Computed values

YNbGe (P4/nmm) / vdW-DF3-opt2 / volume: 20.8 Å³ per atom